Pd2SrGe2 (space group I4/mmm, no. 139)
functional: DFT (PBEsol)
incompressibility: 86 GPa

Bi4Ca3Sr (space group Pm-3m, no. 221)
functional: r²SCAN, from the optical spectrum
conduction-electron plasma energy: 3.31 eV

wurtzite CuI (space group P63mc)
functional: PBE0
theoretical direct gap E_g,dir: 3.439 eV
experiment: CuI (F-43m): band gap 2.95 eV (298 K)

wurtzite-stannite ZnCu2SiS4, -3.6% biaxial strain in the (001) plane
functional: PET-OMat-S (machine-learned potential)
E_strain: 24.53 meV atom⁻¹
mean in-plane stress (negative in compression): -6.102 GPa

Ba2SbBSe5 (space group P-1, no. 2)
functional: r²SCAN+rVV10
theoretical band gap E_g: 1.53 eV

Rh3Pb3Sn4 (space group Im-3m)
functional: r2SCAN meta-GGA
formation energy with respect to competing phases: 50 meV atom⁻¹
density of states at the Fermi energy: 0.43 per eV per atom

BaCs4I6 (space group I4/mmm, no. 139)
functional: HSE06 hybrid DFT
theoretical smallest direct gap: 4.27 eV

Na3LaI6 (space group C2)
functional: r2SCAN meta-GGA
ε_∞ (r2SCAN): 3.48

BaMgH4 (space group Cmcm)
functional: r2SCAN meta-GGA
mass per unit volume: 3.40 g/cm3
formation energy with respect to competing phases: 5 meV atom⁻¹
energy of cohesion: 2.69 eV atom⁻¹

Ta (space group Im-3m), at 4.5 GPa
functional: DFT (PBEsol)
λ_e-ph: 0.912
mean free path of electrons at 300 K: 3.926 nm
experiment: Ta (Im-3m) at ambient pressure: electron–phonon coupling constant 0.7 (tunnelling)

Co3LaSr3O9 (space group P-6m2, no. 187)
functional: r²SCAN+U
mass per unit volume: 5.62 g/cm3

Ba4Fe3HfO12 (space group Im-3)
functional: r2SCAN meta-GGA
mass per unit volume: 6.96 g/cm3
energy of cohesion: 5.69 eV atom⁻¹